tetragonal Cu2SnGeAs4 in I-4, #82 / r2SCAN / wavelength at the reflectance minimum 600 nm / reflectance at the dip minimum 30 %
tetragonal Zr2NbGe2 in P4/mbm, #127 / r2SCAN / Zr 4d PDOS per atom integrated over occupied states 3.1 / centroid of the occupied Zr 4d PDOS (EF = 0) -2.05 eV / Nb 4d PDOS per atom integrated over occupied states 4.3 / centroid of the occupied Nb 4d PDOS (EF = 0) -1.54 eV / Ge 4s PDOS per atom integrated over occupied states 1.3 / centroid of the occupied Ge 4s PDOS (EF = 0) -9.20 eV